Simulation summary

Compound  Space group  Functional  Remark  Magnetic moment [μB per formula unit]
V5S9  C2/m, No. 12  DFT-r2SCAN  -  7.0
Na7Co2O6  C2/c  LAK  in its own antiferromagnetic order  0.00
AgAuF5  Imma, No. 74  DFT-r2SCAN  -  0.00
Ca2Cl3F  Ibam, No. 72  r2SCAN+rVV10  -  0.00
Ca(N3)2  Fddd, No. 70  DFT-r2SCAN  -  0.00
CoPd  Pm-3m, No. 221  WC  other calculations of this phase find no net moment  2.22
Sc7Ge2Te2  Imm2, No. 44  DFT-r2SCAN  -  0.00
Bi8Te9  R-3m, No. 166  r2SCAN+rVV10  -  0.00
RuPb2TaO6  Fm-3m  DFT-PBE  another spin order may be lower  1.00
TaBF8  P212121, No. 19  DFT-r2SCAN  -  0.00
LiRhGe2O6  C2/c, No. 15  DFT-r2SCAN  -  0.00
LaSc2Fe  P4/mmm, No. 123  DFT-r2SCAN  -  0.6
BaWFeP2  I-4m2, No. 119  PBEsol+SOC  another spin order may be lower  2.10
CrO  P42/mmc  DFT-PBEsol  -  0.00
MnSnI4  C2/m, No. 12  r2SCAN+U+rVV10  -  0.00
Co3Ni8IrSb12  P-31m, No. 162  DFT-r2SCAN  the magnetic order is undecided  0.00
ThMoB2  Pnma, No. 62  DFT-PBE  -  0.00
VPt2Se4Te2  C2/m, No. 12  SCAN+rVV10  another spin order may be lower  1.77
MnBO3  R-3c, No. 167  TM  another spin order may be lower  4.0
Gd5Si3C  P63/mcm, No. 193  DFT-r2SCAN  -  0.00
KRbMnF5  Pmmm, No. 47  rSCAN  another spin order may be lower  4.0
Nb4Re  I4/m, No. 87  DFT-r2SCAN  -  0.00
ThCu2P2  P-3m1, No. 164  DFT-r2SCAN  -  0.00
Y2TiIn2  Immm, No. 71  DFT-PBEsol  doubtful: two programs disagree under PBEsol; another spin order may be lower  1.70
Na2CdSiS4  Pmn21, No. 31  DFT-r2SCAN  -  0.00
Li2MnReO6  R-3, No. 148  DFT-r2SCAN  -  0.00
Na2NiO2  I4/mmm  DFT-r2SCAN  not the ground state  2.0
KBaInAs2  Cmc21, No. 36  DFT-HSE06  -  0.00
MnOF2  P21/c  DFT-r2SCAN  -  0.00
Heusler Co2MnGa  Fm-3m  DFT-PBE  -  4.06
UON  Pnma  DFT-r2SCAN  -  0.00
Al2Se3  Cc, No. 9  DFT-HSE06  -  0.00